Calculated properties

r2SCAN gives InCdSb [P63mc] a minimum optical phonon frequency ω_min at the Γ point (imaginary modes negative) of 32.95 cm-1.
r2SCAN gives RbAgAu2Se2 [C2/m] a minimum optical phonon frequency ω_min at the Γ point (imaginary modes negative) of 39.80 cm-1, a direction-averaged optical dielectric constant of 5.495 and a direction-averaged n(0) of 2.344.
WC predicts that ScTe [P63/mmc] (ε_biax = +1.6% in the (0001) plane) has a minimum optical phonon frequency ω_min at the Γ point (imaginary modes negative) of 74.90 cm-1.
HSE06 predicts that LuMo5 [P4/mmm] (uniaxial [100] strain of +1%) has a minimum optical phonon frequency ω_min at the Γ point (imaginary modes negative) of 56.68 cm-1.